Computed values

DFT (PBEsol) gives Ga3 Ge1 H3 Si2 Sr3 [R3, rhombohedral] (remark: doubtful) a mean electronic relative permittivity of 15.78 and a long-wavelength refractive index (mean over directions) of 3.972. DFT-LDA gives Zn4Te3Se [P-43m] (remark: doubtful) a mean electronic relative permittivity of 8.963 and a long-wavelength refractive index (mean over directions) of 2.994. DFT (PBEsol) predicts that fluorite titania has a mean electronic relative permittivity of 10.03, a long-wavelength refractive index (mean over directions) of 3.167 and a birefringence (extraordinary less ordinary index) of 0.000. In the lab, TiO2 (phase not stated) shows a refractive index of 2.58. In the lab, TiO2 (rutile, P42/mnm) shows an electronic permittivity of 7.37 (weighted mean over directions) and a size of the birefringence of 0.287 (mean value). DFT (PBEsol) gives Mg1 S4 Y2 [Fd-3m, cubic] (using the MgSc2S4 cell parameters) a mean electronic relative permittivity of 6.102, a long-wavelength refractive index (mean over directions) of 2.470 and a birefringence (extraordinary less ordinary index) of 0.000. DFT (PBEsol) gives double perovskite Ba2CaMoO6 a mean electronic relative permittivity of 4.894, a long-wavelength refractive index (mean over directions) of 2.212 and a birefringence (extraordinary less ordinary index) of 0.000. DFT (PBEsol) gives Ge1 Hf1 Ni1 [F-43m, cubic] (remark: doubtful) a mean electronic relative permittivity of 19.66, a mean lattice thermal conductivity at 300 K of 19.68 W/(m K), a mean lattice thermal conductivity at 300 K with a single isotope of each element of 20.50 W/(m K) and a long-wavelength refractive index (mean over directions) of 4.434. DFT (PBEsol) gives Cd2ZnSe3 [I-4m2] (remark: doubtful) a mean electronic relative permittivity of 8.468 and a long-wavelength refractive index (mean over directions) of 2.910. DFT (PBEsol) gives cubic perovskite strontium titanium oxide (starting from the Pm-3m structure) a mean electronic relative permittivity of 6.358, a long-wavelength refractive index (mean over directions) of 2.521 and a birefringence (extraordinary less ordinary index) of 0.000. Experimentally, it has an electronic permittivity of 5.2 (perovskite) and a refractive index of 2.409 (single crystal, at 589 nm, Verneuil boule). Experimentally, SrTiO3 (phase not stated) has a size of the birefringence of 0.001 (single crystal, 99% 18O-substituted, ferroelectric, approximate low-temperature maximum, zero field, rotating analyzer). DFT (PBEsol) gives ordered Na1.5Li1.5Sb [P-6m2, hexagonal] (remark: doubtful) a mean electronic relative permittivity of 8.630 and a long-wavelength refractive index (mean over directions) of 2.938. DFT (PBE) predicts that ordered Na0.25Li0.75I [Pm-3m, cubic] has a mean electronic relative permittivity of 3.857, a long-wavelength refractive index (mean over directions) of 1.964 and a birefringence (extraordinary less ordinary index) of 0.000. DFT (PBEsol) gives silver tantalate [R-3c, rhombohedral] (ε_[0001] = +0.75%, uniaxial) a mean electronic relative permittivity of 7.022 and a long-wavelength refractive index (mean over directions) of 2.650.